Within r²SCAN, Ta4Nb3Co6 (space group R-3m) is found to have a conventional cell volume (hexagonal axes) of 556.5 Å³ and a number of atoms in the cell of 39.
Within r2SCAN+rVV10, Pb4Bi2Te7 (space group R-3m) is found to have a conventional cell volume (hexagonal axes, 39 atoms) of 1346 Å³.
Within r2SCAN+U, BeNiF5 (space group P1) is found to have a conventional cell volume of 153.9 Å³ and a number of formula units Z of 2.
Within SCAN, Cs2PtC2 (space group P-3m1) is found to have a conventional cell volume (5 atoms) of 144.4 Å³.
Within PBEsol, TiIrSi2 (space group Pmc21) is found to have a conventional cell volume (8 atoms) of 111.3 Å³.
Within BEEF-vdW, Tl2Pb2S3 (space group C2/m) is found to have a conventional cell volume of 443.6 Å³ and a number of atoms in the cell of 14.
TaW (space group Cmmm) was studied in LDA, where its conventional cell volume (Z = 2) equals 64.58 Å³ and its volume per atom equals 16.14 Å³.
ordered Sn0.5Ge0.5O (space group Pmn21) was studied in r2SCAN+rVV10, where its conventional cell volume equals 140.2 Å³ and its number of atoms in the cell equals 8.
Within rev-vdW-DF2, Ta7Nb11Te24 (space group Pm) is found to have a conventional cell volume of 1084 Å³ and a number of atoms in the cell of 42.
Mg2Si2SbPAs2 (space group P1) was studied in PBEsol, where its conventional cell volume equals 384.5 Å³, its number of atoms in the cell equals 16 and its volume per atom equals 24.03 Å³.
CoNiB (space group Fmmm) was studied in r²SCAN, where its conventional cell volume (Z = 8) equals 206.2 Å³.
Ag2GaAlS4 (space group Aem2) was studied in PBEsol, where its conventional cell volume (32 atoms) equals 672.0 Å³.
SrSi2 (strontium disilicide) (space group P6/mmm) was studied in PBEsol, where its conventional cell volume (3 atoms) equals 66.33 Å³ and its volume per atom equals 22.11 Å³.
Within PBE+D3(BJ), TaSe2 (tantalum diselenide) (space group P63/mmc) is found to have a conventional cell volume (Z = 2) of 128.4 Å³.
Within r2SCAN+rVV10, W2SnSe4Te2 (space group P3m1) is found to have a conventional cell volume of 215.6 Å³ and a number of atoms in the cell of 9.
Within PBEsol, cuprite dicopper oxide is found to have a conventional cell volume of 75.80 Å³, a number of formula units Z of 2 and a volume per atom of 12.63 Å³.